Calculated properties

Formula; Symmetry; Case; Functional; Remark; Result
monoclinic GeP; -; V(Ge), site 4i at 0.25 0 0.71; r2SCAN+rVV10 with HSE06 band edges; further charges may be stable; "zero phonon line (hole capture at charge -2) 0.72 eV; relaxation energy (hole capture at charge -2) 0.22 eV; mean phonon energy (hole capture at charge -2) 19 meV; lower bound on the Huang Rhys factor (hole capture at charge -2) 11.3; classical barrier to nonradiative capture (hole capture at charge -2) 0.29 eV; emission peak if radiative (hole capture at charge -2) 0.50 eV"
Ca2Al2Hf2O9; Pbcn; V(O), site 8d at 0.01 0.23 0.93; r2SCAN with HSE06 band edges; further charges may be stable; "zero phonon line (hole capture at charge 0) 3.78 eV; relaxation energy (hole capture at charge 0) 1.23 eV; mean phonon energy (hole capture at charge 0) 64 meV; lower bound on the Huang Rhys factor (hole capture at charge 0) 19.4; classical barrier to nonradiative capture (hole capture at charge 0) 1.32 eV; emission peak if radiative (hole capture at charge 0) 2.55 eV"
coesite (SiO2); -; As(Si), site 8f at 0.22 0.41 0.46; r2SCAN with HSE06 band edges; -; "zero phonon line (hole capture at charge 0) 4.27 eV; relaxation energy (hole capture at charge 0) 2.50 eV; mean phonon energy (hole capture at charge 0) 65 meV; lower bound on the Huang Rhys factor (hole capture at charge 0) 38.7; classical barrier to nonradiative capture (hole capture at charge 0) 0.31 eV; emission peak if radiative (hole capture at charge 0) 1.76 eV"
TlHCO2; Pnna; O vacancy; r2SCAN with HSE06 band edges; -; "zero phonon line (electron capture at charge +2) 2.37 eV; relaxation energy (electron capture at charge +2) 1.36 eV; emission peak if radiative (electron capture at charge +2) 1.01 eV; emission width at 300 K (electron capture at charge +2) 0.80 eV"
Zn3P2S8; P-4n2; Li(Zn), site 2a at 0 0 0; r2SCAN with HSE06 band edges; further charges may be stable; "zero phonon line (electron capture at charge 0) 2.82 eV; relaxation energy (electron capture at charge 0) 0.69 eV; mean phonon energy (electron capture at charge 0) 35 meV; lower bound on the Huang Rhys factor (electron capture at charge 0) 19.9; classical barrier to nonradiative capture (electron capture at charge 0) 1.62 eV; emission peak if radiative (electron capture at charge 0) 2.12 eV"
Lu2Mo3O12; Pbcn; interstitial Lu; r2SCAN with HSE06 band edges; -; "zero phonon line (hole capture at charge +2) 3.34 eV; relaxation energy (hole capture at charge +2) 1.26 eV; mean phonon energy (hole capture at charge +2) 76 meV; lower bound on the Huang Rhys factor (hole capture at charge +2) 16.7; classical barrier to nonradiative capture (hole capture at charge +2) 0.86 eV; emission peak if radiative (hole capture at charge +2) 2.08 eV"
pseudowollastonite-type BaGeO3; -; F(O), site 8f at 0.22 0.41 0.39; r2SCAN with HSE06 band edges; -; "zero phonon line (hole capture at charge -1) 3.33 eV; relaxation energy (hole capture at charge -1) 1.57 eV; mean phonon energy (hole capture at charge -1) 45 meV; lower bound on the Huang Rhys factor (hole capture at charge -1) 34.6; classical barrier to nonradiative capture (hole capture at charge -1) 0.49 eV; emission peak if radiative (hole capture at charge -1) 1.76 eV"
MgBe2S3; Cc; V(S), site 4a at 0.36 0.23 0.63; r2SCAN with HSE06 band edges; further charges may be stable; "zero phonon line (hole capture at charge +1) 2.20 eV; relaxation energy (hole capture at charge +1) 1.02 eV; mean phonon energy (hole capture at charge +1) 41 meV; lower bound on the Huang Rhys factor (hole capture at charge +1) 24.7; classical barrier to nonradiative capture (hole capture at charge +1) 0.34 eV; emission peak if radiative (hole capture at charge +1) 1.18 eV"
luzonite Ga3AlAs4; P-43m; As on Ga's site; r2SCAN with HSE06 band edges; further charges may be stable; "zero phonon line (hole capture at charge 0) 0.87 eV; relaxation energy (hole capture at charge 0) 0.10 eV; emission peak if radiative (hole capture at charge 0) 0.77 eV; emission width at 300 K (hole capture at charge 0) 0.17 eV"
Ag2Sc2HfS6; P-31m; V(S); r2SCAN with HSE06 band edges; "further charges may be stable; The perfect crystal gains by a distortion that a defect or a carrier set off in another calculation, so it is probably unstable at 0 K, and these numbers are for the undistorted form"; "zero phonon line (hole capture at charge +1) 1.35 eV; relaxation energy (hole capture at charge +1) 1.40 eV"
PdB2O4; I-42d; V(O), site 8d at 0.25 0.25 0.12; r2SCAN with HSE06 band edges; further charges may be stable; "zero phonon line (electron capture at charge +2) 2.10 eV; relaxation energy (electron capture at charge +2) 0.48 eV; emission peak if radiative (electron capture at charge +2) 1.62 eV"
SrMgP3O2N5; P21/c; C on N's site, site 4e at 0.32 0.02 0.7; r2SCAN with HSE06 band edges; -; "zero phonon line (electron capture at charge 0) 3.40 eV; relaxation energy (electron capture at charge 0) 1.08 eV; mean phonon energy (electron capture at charge 0) 92 meV; lower bound on the Huang Rhys factor (electron capture at charge 0) 11.7; classical barrier to nonradiative capture (electron capture at charge 0) 1.24 eV; emission peak if radiative (electron capture at charge 0) 2.32 eV"
monoclinic La2Ti2O7; -; Ho(La), site 2a at 0.28 0.1 0.61; DFT-HSE06; -; "zero phonon line (hole capture at charge -1) 4.07 eV; relaxation energy (hole capture at charge -1) 0.96 eV; mean phonon energy (hole capture at charge -1) 79 meV; lower bound on the Huang Rhys factor (hole capture at charge -1) 12.2; classical barrier to nonradiative capture (hole capture at charge -1) 2.51 eV; emission peak if radiative (hole capture at charge -1) 3.11 eV"
Ag2TeO3; P2_1/c; V(O), site 4e at 0.14 0.61 0.63; r2SCAN with HSE06 band edges; "further charges may be stable; From another starting structure this defect rearranged the whole cell, so a lower form exists, its energies are upper limits, and its levels may be wrong"; "zero phonon line (electron capture at charge +1) 2.00 eV; relaxation energy (electron capture at charge +1) 0.46 eV; mean phonon energy (electron capture at charge +1) 42 meV; classical barrier to nonradiative capture (electron capture at charge +1) 1.31 eV; emission peak if radiative (electron capture at charge +1) 1.55 eV; emission width at 300 K (electron capture at charge +1) 0.40 eV"
SrSeO4; P21/c; interstitial H; r2SCAN with HSE06 band edges; -; "zero phonon line (hole capture at charge 0) 3.39 eV; relaxation energy (hole capture at charge 0) 2.10 eV; mean phonon energy (hole capture at charge 0) 41 meV; lower bound on the Huang Rhys factor (hole capture at charge 0) 51.1; classical barrier to nonradiative capture (hole capture at charge 0) 0.20 eV; emission peak if radiative (hole capture at charge 0) 1.30 eV"
Sr4O(SeO3)Se2; Pm; N on O's site, site 2c at 0.18 0.14 0.36; r2SCAN with HSE06 band edges; further charges may be stable; "zero phonon line (electron capture at charge 0) 2.55 eV; relaxation energy (electron capture at charge 0) 0.78 eV; mean phonon energy (electron capture at charge 0) 30 meV; lower bound on the Huang Rhys factor (electron capture at charge 0) 25.5; classical barrier to nonradiative capture (electron capture at charge 0) 1.01 eV; emission peak if radiative (electron capture at charge 0) 1.77 eV"